DFT results

Formula  Space group  Functional  Result
GaSc4Ge3O4  P3m1  r²SCAN  modulus of rigidity 47 GPa; elastic modulus 123 GPa
TaRuSr2O6  P21/c  r²SCAN  modulus of rigidity 75 GPa; elastic modulus 199 GPa
Sc3Co4P4  Immm  r²SCAN  modulus of rigidity 116 GPa; elastic modulus 281 GPa; Poisson's ratio σ 0.21; density 5.71 g/cc; bulk modulus (K) 163 GPa; AU 0.08
Sr2PtGa3  Pmm2  r²SCAN  modulus of rigidity 24.4 GPa; elastic modulus 63.3 GPa; Poisson's ratio σ 0.30; density 6.45 g/cc; bulk modulus (K) 47.5 GPa; AU 1.1